DFT results

| Compound | Space group | Theory | Minimum H–N interatomic distance [Å] | Minimum C–H interatomic distance [Å] | Minimum C–O interatomic distance [Å] | Minimum C–N interatomic distance [Å] | Nearest-neighbour spacing d(C–C) [Å] |
|---|---|---|---|---|---|---|---|
| C12H14N2O | P-1, #2 | r²SCAN+rVV10 | 1.02 | 1.08 | 1.22 | 1.31 | 1.39 |